Q: What does r2SCAN+rVV10 give for TlDyS2 [R-3m]?
A: The highest phonon frequency is 291 cm-1, the highest longitudinal phonon frequency at gamma is 291 cm-1, the mean phonon frequency is 146 cm-1, the Debye temperature of the mean phonon frequency is 281 K, the widest phonon gap is 36 cm-1 and the zero point energy is 27.2 meV/atom.

Q: What does r2SCAN+rVV10 give for Th3P4-type Th3As4 (evaluated at temperature T = 600 K)?
A: The cubic forces at classical thermal displacements percent of harmonic is 20, the four phonon percent of heat carrying phonons scattering is 7 and the tunnelling percent of conductivity is 8.

Task: estimate the HSE06+BSE result for SiCl3 [R-3] (under biaxial strain of -2.4% in the (0001) plane, other dimensions fixed).
Answer: binding energy of the lowest direct exciton 1.943 eV, energy of the lowest bright exciton 4.597 eV and refractive index at 589 nm with excitons 1.761

Q: What does HSE06+D3 give for C2H8N2 [P21/c]?
A: The shortest distance from C to its first shell of neighbours is 1.094 Å and the longest distance from C to its first shell of neighbours is 1.095 Å.

Task: estimate the r²SCAN result for 1:2 ordered perovskite barium magnesium niobium oxide (evaluated at temperature T = 600 K).
Answer: frequency below which heat is carried in 100 nm grains (50%) 82 cm-1 and frequency below which heat is carried in 100 nm grains (90%) 332 cm-1

Task: estimate the r²SCAN result for Rh2O3(III)-type indium sesquioxide.
Answer: energy above hull 32 meV/atom, cohesive energy 4.48 eV/atom and density 7.36 g/cm³
Measurements on In2O3 (bcc, Ia-3) find a density of 7.18 g/cm³. Measurements on In2O3 (cubic, Ia-3) find a cohesive energy of 4.4626 eV per atom (0 K).

Q: What does r²SCAN give for SrRu2Sb2 [I4/mmm]?
A: The nearest neighbours (Ru–Sb) is 2.58 Å and the nearest neighbours (Sr–Sb) is 3.52 Å.

Q: What does r²SCAN give for La2IrS5 [Pbam]?
A: The field gradient Vzz (La) is 4.72 ×10²¹ V/m², the field gradient's asymmetry (La) is 0.69, the quadrupole coupling size (La) is 23.5 MHz and the highest NQR line (La) is 4.78 MHz.

Q: What does r²SCAN give for the V_{Ba}× defect in Ba2ZrSnO6 [Fm-3m] (Ba-rich conditions)?
A: The formation energy is 9.73 eV.

Task: estimate the r²SCAN result for KOsOF4 [C2/m].
Answer: elastic constant (C44) 27.4 GPa, elastic constant (C55) 11.8 GPa, elastic constant (C66) 16.4 GPa, elastic constant (C15) 10.4 GPa, elastic constant (C25) -2.6 GPa and elastic constant (C35) 2.6 GPa

Task: estimate the PBEsol result for CaCu6Si2 [P4/mmm].
Answer: volume 13.8 Å³/atom

Q: What does r2SCAN and HSE06 give for La6FeSn2S14 [P3]?
A: The elastic constant (C15) is -0.8 GPa.

Q: What does r²SCAN give for Li3CuCl6 [Cmc21]?
A: The energy above hull is 96 meV/atom, the cohesive energy is 3.03 eV/atom and the density is 2.10 g/cm³.

Task: estimate the r2SCAN+rVV10 with HSE06 band edges result for the N_{Te} defect in stannite Cu2HgSnTe4 (growth conditions most conducive to defect formation).
Answer: formation energy with Fermi level in mid gap 3.20 eV

Q: What does r2SCAN with HSE06 band edges give for the Cl_{O} defect in ordered Mg0.125Zn0.875O [Cm] (at (0.28, 0, 0.67), Wyckoff 2a) (remark: further charges may be stable)?
A: The transition level above valence band (+1/0) is 2.77 eV and the transition level below conduction band (+1/0) is 0.04 eV.

Q: What does HSE06 give for the V_{Pd}× defect (site 1 of 3) in ordered LaPd2Ga0.5Al1.5 [C222] (cell size N_atoms = 30)?
A: The density of states within about 0.4 eV of the Fermi level is 0.481 states/eV per atom.

Task: estimate the r²SCAN result for BaLa2ZnO5 [I4/mcm].
Answer: rms displacement along one axis at 298 K (Ba) 0.091 Å, rms displacement along one axis at 298 K (La) 0.071 Å, rms displacement along one axis at 298 K (Zn) 0.074 Å and rms displacement along one axis at 298 K (O) 0.101 Å

Task: estimate the r2SCAN+rVV10 result for ordered Mg0.5Cd0.5Te [R3m].
Answer: elastic constant (C11) 62.4 GPa, elastic constant (C12) 31.9 GPa, elastic constant (C13) 27.7 GPa, elastic constant (C33) 64.6 GPa, elastic constant (C44) 11.5 GPa and elastic constant (C14) -5.2 GPa

Q: What does r2SCAN with HSE06 band edges give for the Ni_{Zn} defect in zinc aluminum selenide (ZnAl2Se4) [I-4]?
A: The transition level above valence band (+1/0) is 0.46 eV, the transition level below conduction band (+1/0) is 2.84 eV, the transition level above valence band (0/-1) is 2.14 eV and the transition level below conduction band (0/-1) is 1.16 eV.

Q: What does r²SCAN give for Pd9CuGa2 [P4/mmm]?
A: The mean Bader charge (Pd) is -0.19 e, the mean Bader charge (Cu) is 0.31 e and the mean Bader charge (Ga) is 0.70 e.

Q: What does r²SCAN give for ordered CeSn0.75Si0.25 [Pm]?
A: The electrons per atom (filled shells, Sn 5p) is 2.7, the band centre from the Fermi level (filled shells, Sn 5p) is -2.17 eV, the electrons per atom (filled shells, Si 3p) is 2.8 and the band centre from the Fermi level (filled shells, Si 3p) is -2.23 eV.

Task: estimate the HSE06 result for Mg3WO6 [P21/c].
Answer: computed band gap 4.66 eV

Task: estimate the r²SCAN result for MgZrTi [P4/nmm].
Answer: mean Bader basin volume (Mg) 16.4 Å³, mean Bader basin volume (Zr) 29.1 Å³ and mean Bader basin volume (Ti) 16.9 Å³

Q: What does r²SCAN give for MgY4Se7 [Cm]?
A: The long-wavelength refractive index (mean over directions) is 2.678.

Q: What does r²SCAN give for glassy B17Ni61Pt22 (remark: a learned potential made the glass)?
A: The density is 12.2 g/cm³.

Q: What does r²SCAN give for La2Co2Sn2C [C2/m]?
A: The elastic constant (C46) is 7.1 GPa.

Task: estimate the r2SCAN+rVV10 result for C4H8Cl2CuN2O4 [C2/c].
Answer: quadrupole coupling size (Cu) 70.2 MHz, highest NQR line (Cu) 35.4 MHz, field gradient Vzz (Cl) 12.1 ×10²¹ V/m², field gradient's asymmetry (Cl) 0.10, quadrupole coupling size (Cl) 24.0 MHz and highest NQR line (Cl) 12.0 MHz

Task: estimate the r2SCAN+SOC result for electron transport in RbPrS2 [R-3m].
Answer: Seebeck coefficient at 900 K (doping 1e+18 per cm³) -682 μV/K, Seebeck coefficient at 900 K (doping 1e+19 per cm³) -484 μV/K, Seebeck coefficient at 900 K (doping 1e+20 per cm³) -289 μV/K and Seebeck coefficient at 900 K (doping 1e+21 per cm³) -119 μV/K

Q: What does r²SCAN give for barium metaniobate (BaNb2O6) [Pbam] (remark: without LO-TO splitting)?
A: The highest zone-center phonon frequency is 837 cm-1.

Task: estimate the r2SCAN+SOC result for CrV3O8 [Cm].
Answer: magnetic anisotropy constant 0.032 MJ/m³, magnetic anisotropy energy 0.0068 meV per magnetic atom and spin magnetisation 0.43 T

Task: estimate the r2SCAN+rVV10 result for I41/amd WB(001) on P21/m MoTe2(001).
Answer: work of separation 1.25 J/m², shortest distance across 2.70 Å and contact potential -0.14 eV

Task: estimate the PBEsol+DMFT result for Y6FeBi2 [P-62m].
Answer: largest lasting moment of a d shell in the paramagnet 0.489 μB, largest instantaneous moment of a d shell 1.934 μB and mass enhancement of the quasiparticles 1.125